formula  space group  method  remark  total spin moment [μB per formula unit]
SiSbH  P-3m1  r²SCAN+D4  -  0.00
ZrFeBi  F-43m  DFT-PBEsol  -  1.00
TbBi3S6  P21/m  r²SCAN+rVV10  4f moments left out  0.00
PtPb4  P4/mcc  r²SCAN+rVV10  -  0.00
Fe3Co2Ni3B4  Cm  optPBE-vdW  another spin order may be lower  7.32
ThIrSi  P4/nmm  DFT-r2SCAN  -  0.94
La3Bi2Se  P-3m1  r²SCAN+rVV10  -  0.00
spinel MgAl2Se4  -  r²SCAN+rVV10  -  0.00
Fe3C  Pnma  DFT (LDA)  doubtful  4.00
Na5Co3F12  P-1  r²SCAN+U  -  4.0
PaO2Br  Cmcm  r²SCAN+rVV10  -  0.00
CrPdAu6  C2/m  optB88-vdW  another spin order may be lower  4.22
LiSc4Se5S  C2/m  DFT-r2SCAN  -  0.00
FePt3Pd12  P4/mmm  DFT-PBEsol  -  5.48
AgAl5S8  F-43m  r²SCAN+rVV10  -  0.00
CaOs2Si2  I4/mmm  r²SCAN+rVV10  -  0.00
α-GeS  -  r²SCAN+rVV10  -  0.00
Li3As  P63/mmc  DFT-r2SCAN  -  0.00
KZnP  P4/nmm  DFT-r2SCAN  -  0.00
Cu5Te4  Pmm2  DFT-PBEsol  -  0.00
CrI2  Cmc21  PBEsol+SOC  other calculations of this phase find no net moment  4.00
KEuSiS4  P21  vdW-DF3-opt2  -  6.01
KN3  R-3m  r²SCAN+rVV10  -  0.00
Ba3MgRu2O9  P-3m1  DFT-r2SCAN  -  0.00
PdBr4Cl  P-1  r²SCAN+rVV10  -  0.00
SrTiO3  P63/mmc  DFT-r2SCAN  -  0.00
InNb6N3  P63/mmc  DFT-r2SCAN  -  0.00
V6MnGa  Pm-3  DFT-r2SCAN  -  0.14
LuBiO2Cl2  P4/nmm  r²SCAN+rVV10  -  0.00
BaCu4S4  I4/m  r²SCAN+rVV10  -  0.00
NpCo2Ge2  I4/mmm  DFT-HSE06  doubtful: the cells may be in different spin or electronic states, so their differences needn't come from the stated change; other calculations of this phase find no net moment  3.49
NaBaRhH6  F-43m  DFT-r2SCAN  -  0.00